Task: estimate the EAM (force field) result for AgPdZrMg (F-43m).
Answer: unit-cell volume (Z = 4) 300.6 Å³

Q: What does PBE give for PbGeC2 (P3m1)?
A: The unit-cell volume (4 atoms) is 61.67 Å³ and the volume per atom is 15.42 Å³.

Task: estimate the PET-OMat-S (machine-learned potential) result for SiGe (I-4m2).
Answer: unit-cell volume (4 atoms) 69.58 Å³ and volume per atom 17.39 Å³

Task: estimate the SevenNet-l3i5 (machine-learned potential) result for Co3Pd (Imm2).
Answer: unit-cell volume (8 atoms) 98.45 Å³